r²SCAN predicts that InTi4N3 (indium titanium nitride) in R-3m has a conventional cell volume (hexagonal axes, 48 atoms) of 568.3 Å³.